First-principles data

PET-OMat-S (machine-learned potential) run on Cd3Se2Te (P3m1) finished: atomic volume = 32.0 Å3/atom
DFT-HSE06 run on ordered Ca2Ir2GaSi0.5Ge0.5 (I4mm) finished: atomic volume = 20.6 Å3/atom